compound & symmetry & theory & result \\
\hline
V2In & I4/mmm, #139 & r²SCAN+rVV10 & conventional cell volume (Z = 2) 94.25 Å³ \\
Cs2FeS2 & Ibam & PET-OMat-S (machine-learned potential) & conventional cell volume 658.0 Å³; number of formula units Z 4 \\
NpPd2Au3 & Imm2, #44 & r²SCAN & conventional cell volume (12 atoms) 226.3 Å³ \\
Ti8C5 & R-3m & GFN1-xTB (tight binding) & conventional cell volume (hexagonal axes, Z = 3) 462.1 Å³ \\